Calculated properties

With PBEsol, we obtain for Ag₃TiF₇ (space group No. 8) a volume of 14.3 Å³ per atom.
Calculations on CuZnGa₄ (space group No. 140) with r2SCAN yield a volume of 16.0 Å³ per atom.
Calculations on amorphous Te-Sb-As (35 at.% Sb and 17 at.% As, balance Te) with r2SCAN+rVV10 (remark: a learned potential made the glass) yield a mass density of 5.801 g/cm3, a Young's modulus of 23.112 GPa, an average coordination number Z of 2.707, a bond length (mean) of 2.818 Å and a formation energy per atom (E_form) of 0.045 eV/atom.
With PET-OMat-S (machine-learned potential), we obtain for ScZr₂MgN (space group No. 123) a single-crystal elastic constant C44 of 77.06 GPa, a νH of 0.228, a longitudinal acoustic velocity (polycrystalline average) of 6.629 km s⁻¹, a transverse wave speed cT in a polycrystalline solid of 3.934 km s⁻¹ and a Debye characteristic temperature from elastic data of 491.1 K.
With MN12-SX, we obtain for ScY₄N₅ (space group No. 87) a computed direct gap Eg,dir of 1.823 eV.
Calculations on Sc2S3 (space group C2/m) with r2SCAN yield a frequency-pressure slope of the highest phonon mode of 3.8 cm-1/GPa, a γi of the highest-frequency mode of 0.65, a γ_min for phonon modes with ω ≥ 50 cm-1 of 0.54 and an elastic bulk modulus of 61 GPa.
With r2SCAN+rVV10 shifted to the HSE06 gap, we obtain for Sr4P2BrCl (space group P2/m) a computed E_onset − Eg of 0.15 eV, a direct absorption edge (α = 10 μm⁻¹) of 2.65 eV, a direct contribution to the absorption coefficient at 589 nm of 0.00 per μm and a theoretical maximum power conversion efficiency of a 0.5 μm thick solar cell from direct absorption of 15.3 %.
Calculations on In₂AlAs₂Sb (space group No. 164) with r2SCAN+D4 yield an electronic density of states near the Fermi level (within about 0.2 eV) of 0.401 states/eV per atom.
Calculations on La₂Ir₂Au (space group No. 71) with r2SCAN yield a density of states at the Fermi level with spin-orbit coupling of 0.60 per eV per atom.
With r2SCAN, we obtain for BaMg₂Au₄Al (space group No. 166) a volume of 21.8 Å³ per atom.
Calculations on a neutral Cr-on-Nb antisite in Nb2Cr3Si (space group P63/mmc) (36-atom cell, from the pure elements) with r2SCAN yield an E_form of 1.72 eV.
With r2SCAN+D4, we obtain for TlGaO₂Cl₂ (space group No. 15) a low-frequency dielectric constant of 12.2.
With PBEsol+SOC, we obtain for Ti₃GaC (space group No. 221) (ε_biax = +1.5% in the (001) plane) an electronic density of states near the Fermi level (within about 0.2 eV) of 0.660 states/eV per atom.
With r2SCAN and HSE06, we obtain for Bi2CuO4 (space group I4cm) an ωLO,max of 644 1/cm.
With PBEsol, we obtain for Y2W2O9 (space group P-1) a wavenumber of the lowest-lying optical phonon at the Brillouin zone centre (negative if imaginary) of 80.74 1/cm, an ε∞ (isotropic average) of 4.957 and a mean long-wavelength refractive index of 2.226.
With r2SCAN, we obtain for Rb3Au3As2 (space group R-3m) a formation energy per atom of -0.58 eV/atom.
With r2SCAN with spin–orbit coupling, we obtain for TiNi₁₄Ga (space group No. 123) a μ_orb of Ti (spins ∥ c) of -0.005 Bohr magnetons and a mL(Ti) with spins along the a direction of -0.006 Bohr magnetons.
With r2SCAN, we obtain for SmEuIr₄ (space group No. 216) a ρ of 16.18 g/cm3, a ΔE vs. competing phases of 4 meV atom⁻¹ and a total density of states (TDOS) at EF of 1.27 per eV per atom.
Calculations on Ge₃As₂Te₆ (space group No. 160) with r2SCAN+rVV10 yield a volume-normalised absorption cross-section of a small spherical particle in water over 400–700 nm of 7.5 μm²/μm³ and a volume-normalised absorption cross-section of a small spherical particle in water over 700–1350 nm of 1.8 μm²/μm³.
Calculations on SrAu₂P₂ (space group No. 139) with r2SCAN yield an electronic density of states near the Fermi level (within about 0.2 eV) of 0.192 states/eV per atom.
With HSE06, we obtain for a neutral vacancy on the Pt sublattice (next to 10 Pt) in Pt₈Ag (space group No. 139) (calculated in a cell of 27 atoms) an electronic density of states near the Fermi level (within about 0.4 eV) of 0.803 states/eV per atom.
Calculations on HfGeO4 (space group I41/amd) with r2SCAN yield a mean Bader basin volume V_Bader of Hf of 9.6 Å3, a mean Bader basin volume V_Bader of Ge of 7.8 Å3 and a mean Bader basin volume V_Bader of O of 13.1 Å3.
Calculations on YScIn₂N₄ (space group No. 10) ((001) biaxial strain, ε∥ = +2.4%, ε⊥ = 0) with r2SCAN0 yield a computed band gap Eg of 3.41 eV.
Calculations on BaCuGe (space group No. 62) with r2SCAN yield a N_5d(EF) of Ba in states/(eV·Ba atom) of 0.40, a N_3d(EF) of Cu in states/(eV·Cu atom) of 0.20, a N_4s(EF) of Ge in states/(eV·Ge atom) of 0.027 and a N_4p(EF) of Ge in states/(eV·Ge atom) of 0.81.